Task: estimate the r²SCAN result for orthorhombic ZnSiN<sub>2</sub>.
Answer: specific heat capacity at 300 K 0.523 J g⁻¹ K⁻¹